Calculated properties

CdBeTe2 (space group #31); r2SCAN+rVV10; stiffness coefficient c44 31.0 GPa; stiffness coefficient c55 30.4 GPa; stiffness coefficient c66 14.5 GPa
Ca2ZnFeSi4O12 (space group #5); r2SCAN+U; stiffness coefficient c46 -0.5 GPa
Pd8Pt2Zn (space group #12); r²SCAN; stiffness coefficient c46 -4.3 GPa
Ba5Ru2O10 (space group #20); r2SCAN and HSE06; stiffness coefficient c11 120 GPa; stiffness coefficient c12 53.8 GPa; stiffness coefficient c13 61.1 GPa; stiffness coefficient c22 113 GPa; stiffness coefficient c23 60.3 GPa; stiffness coefficient c33 214 GPa
Y3RhPd2InSn2 (space group #38); r²SCAN; stiffness coefficient c44 45.8 GPa; stiffness coefficient c55 53.9 GPa; stiffness coefficient c66 54.8 GPa
Sc3Zr2N4 (space group #12); r²SCAN; stiffness coefficient c46 10.2 GPa
Sc5NiPt4 (space group #123); r²SCAN; stiffness coefficient c11 190 GPa; stiffness coefficient c12 119 GPa; stiffness coefficient c13 119 GPa; stiffness coefficient c33 193 GPa; stiffness coefficient c44 52.7 GPa; stiffness coefficient c66 55.0 GPa
NiAsO2 (space group #1); r2SCAN+U; stiffness coefficient c45 7.5 GPa; stiffness coefficient c46 9.5 GPa; stiffness coefficient c56 -0.8 GPa
MnGaSi (space group I4/mmm); r²SCAN; stiffness coefficient c11 272 GPa; stiffness coefficient c12 107 GPa; stiffness coefficient c13 86.2 GPa; stiffness coefficient c33 277 GPa; stiffness coefficient c44 68.9 GPa; stiffness coefficient c66 142 GPa
SrRh2Al10 (space group Cmcm); r²SCAN; stiffness coefficient c44 76.5 GPa; stiffness coefficient c55 80.0 GPa; stiffness coefficient c66 71.1 GPa
V2MoS6 (space group C2/m); r2SCAN+rVV10; stiffness coefficient c11 54.0 GPa; stiffness coefficient c12 15.1 GPa; stiffness coefficient c13 45.1 GPa; stiffness coefficient c22 182 GPa; stiffness coefficient c23 18.6 GPa; stiffness coefficient c33 75.6 GPa
C12H8CoN4O2 (space group #14); r2SCAN+rVV10; stiffness coefficient c46 17.2 GPa
Ru3Ga2Al (space group Cmmm); r²SCAN; stiffness coefficient c44 132 GPa; stiffness coefficient c55 131 GPa; stiffness coefficient c66 83.2 GPa
Fe2TiV3(PO4)6 (space group #1); r2SCAN+U; stiffness coefficient c45 -5.6 GPa; stiffness coefficient c46 -3.9 GPa; stiffness coefficient c56 2.8 GPa
Ca2Ag3Zn4In (space group P-4m2); r²SCAN; stiffness coefficient c11 62.8 GPa; stiffness coefficient c12 61.2 GPa; stiffness coefficient c13 58.6 GPa; stiffness coefficient c33 88.2 GPa; stiffness coefficient c44 16.6 GPa; stiffness coefficient c66 22.3 GPa
La2Mg3Ag (space group #25); r²SCAN; stiffness coefficient c44 23.6 GPa; stiffness coefficient c55 17.6 GPa; stiffness coefficient c66 17.7 GPa
MgHgSe2 (space group #8); r2SCAN+rVV10; stiffness coefficient c44 19.5 GPa; stiffness coefficient c55 15.5 GPa; stiffness coefficient c66 10.9 GPa; stiffness coefficient c15 2.4 GPa; stiffness coefficient c25 5.4 GPa; stiffness coefficient c35 -7.9 GPa
V2GeC (space group P63/mmc); r²SCAN; stiffness coefficient c11 301 GPa; stiffness coefficient c12 132 GPa; stiffness coefficient c13 148 GPa; stiffness coefficient c33 303 GPa; stiffness coefficient c44 163 GPa
C12H6O2Br4 (space group C2); r2SCAN+rVV10; stiffness coefficient c46 -0.6 GPa
Hf2MoPd (space group P4/mmm); r²SCAN; stiffness coefficient c11 259 GPa; stiffness coefficient c12 135 GPa; stiffness coefficient c13 108 GPa; stiffness coefficient c33 258 GPa; stiffness coefficient c44 54.5 GPa; stiffness coefficient c66 56.9 GPa
ScZrFe2Si2C (space group #8); r²SCAN; stiffness coefficient c44 130 GPa; stiffness coefficient c55 92.1 GPa; stiffness coefficient c66 87.9 GPa; stiffness coefficient c15 19.1 GPa; stiffness coefficient c25 4.6 GPa; stiffness coefficient c35 -17.9 GPa
CsSrVO4 (space group #11); r²SCAN (remark: elastically unstable); stiffness coefficient c44 6.4 GPa; stiffness coefficient c55 11.4 GPa; stiffness coefficient c66 -8.9 GPa; stiffness coefficient c15 -8.5 GPa; stiffness coefficient c25 -0.4 GPa; stiffness coefficient c35 -2.9 GPa
Ti6CS2 (space group #12); r²SCAN; stiffness coefficient c44 116 GPa; stiffness coefficient c55 99.7 GPa; stiffness coefficient c66 120 GPa; stiffness coefficient c15 7.1 GPa; stiffness coefficient c25 1.2 GPa; stiffness coefficient c35 -8.0 GPa
Cu3(P2O7)2 (space group #2); r²SCAN; stiffness coefficient c24 1.3 GPa; stiffness coefficient c25 -11.3 GPa; stiffness coefficient c26 10.9 GPa; stiffness coefficient c34 19.9 GPa; stiffness coefficient c35 -25.7 GPa; stiffness coefficient c36 -8.4 GPa